Calculated properties

Within r2SCAN, Mg2BiSe in R-3m is found to have a convex hull distance ΔE_hull of 88 meV/atom, an E_coh per atom of 2.84 eV per atom, a DOS at E_F of 0.24 per eV per atom, an unrenormalised electronic heat capacity coefficient of 2.24 mJ/(mol K²), a volumetric mass density of 5.86 g/cm3 and a formation enthalpy with spin-orbit coupling of -0.776 eV per atom.

Zr2(PO4)3 in Pbcn was studied in r2SCAN, where its convex hull distance ΔE_hull equals 62 meV/atom, its E_coh per atom equals 6.07 eV per atom, its DOS at E_F equals 0.44 per eV per atom, its unrenormalised electronic heat capacity coefficient equals 17.5 mJ/(mol K²) and its volumetric mass density equals 3.03 g/cm3.

Os2Np in #227 was studied in r2SCAN, where its convex hull distance ΔE_hull equals 14 meV/atom, its E_coh per atom equals 7.05 eV per atom, its DOS at E_F equals 1.06 per eV per atom, its unrenormalised electronic heat capacity coefficient equals 7.53 mJ/(mol K²), its volumetric mass density equals 19.03 g/cm3 and its formation enthalpy with spin-orbit coupling equals -0.227 eV per atom. In the lab, Os2Np (Fd-3m) shows a Sommerfeld coefficient of 204.9 mJ/(mol K²) (ferromagnetic state, extrapolated to 0 K, specific heat).

Within r2SCAN, AlGaZn2Y4 in #166 is found to have a convex hull distance ΔE_hull of 14 meV/atom, an E_coh per atom of 3.72 eV per atom, a DOS at E_F of 0.56 per eV per atom, an unrenormalised electronic heat capacity coefficient of 10.64 mJ/(mol K²) and a volumetric mass density of 5.29 g/cm3.

Within r2SCAN, AlGaBa in #8 is found to have a convex hull distance ΔE_hull of 29 meV/atom, an E_coh per atom of 3.25 eV per atom, a DOS at E_F of 0.46 per eV per atom, an unrenormalised electronic heat capacity coefficient of 3.27 mJ/(mol K²) and a volumetric mass density of 4.62 g/cm3.

Within r2SCAN, Pt3MnLa2Ge4 in #115 is found to have a convex hull distance ΔE_hull of 0.0 meV/atom, an E_coh per atom of 5.33 eV per atom, a DOS at E_F of 0.41 per eV per atom, an unrenormalised electronic heat capacity coefficient of 9.6 mJ/(mol K²), a volumetric mass density of 10.26 g/cm3 and a formation enthalpy with spin-orbit coupling of -0.955 eV per atom.

Am2ThO6 in #164 was studied in r2SCAN, where its convex hull distance ΔE_hull equals 27 meV/atom, its E_coh per atom equals 6.49 eV per atom, its DOS at E_F equals 0.57 per eV per atom, its unrenormalised electronic heat capacity coefficient equals 12.06 mJ/(mol K²), its volumetric mass density equals 11.06 g/cm3 and its formation enthalpy with spin-orbit coupling equals -3.512 eV per atom.

Within r2SCAN, GaAu2Ca2 in #12 is found to have a convex hull distance ΔE_hull of 49 meV/atom, an E_coh per atom of 3.53 eV per atom, a DOS at E_F of 0.60 per eV per atom, an unrenormalised electronic heat capacity coefficient of 7.00 mJ/(mol K²), a volumetric mass density of 7.77 g/cm3 and a formation enthalpy with spin-orbit coupling of -0.776 eV per atom.

Within r2SCAN, Sc5Pt4Au in P4/mmm is found to have a convex hull distance ΔE_hull of 12 meV/atom, an E_coh per atom of 5.84 eV per atom, a DOS at E_F of 0.58 per eV per atom, an unrenormalised electronic heat capacity coefficient of 13.7 mJ/(mol K²), a volumetric mass density of 11.07 g/cm3 and a formation enthalpy with spin-orbit coupling of -1.203 eV per atom.

Within r2SCAN+rVV10, Bi2Sn3PdCa3 in #189 is found to have a convex hull distance ΔE_hull of 57 meV/atom, an E_coh per atom of 3.63 eV per atom, a DOS at E_F of 0.42 per eV per atom, an unrenormalised electronic heat capacity coefficient of 8.82 mJ/(mol K²), a volumetric mass density of 6.73 g/cm3 and a formation enthalpy with spin-orbit coupling of -0.673 eV per atom.

Within r2SCAN, CaAu8Al2 in C2/m is found to have a convex hull distance ΔE_hull of 39 meV/atom, an E_coh per atom of 3.72 eV per atom, a DOS at E_F of 0.26 per eV per atom, an unrenormalised electronic heat capacity coefficient of 6.7 mJ/(mol K²), a volumetric mass density of 13.68 g/cm3 and a formation enthalpy with spin-orbit coupling of -0.403 eV per atom.

Within r2SCAN, Co3TiH in #221 is found to have a convex hull distance ΔE_hull of 93 meV/atom, an E_coh per atom of 4.39 eV per atom, a DOS at E_F of 0.48 per eV per atom, an unrenormalised electronic heat capacity coefficient of 5.65 mJ/(mol K²) and a volumetric mass density of 7.95 g/cm3.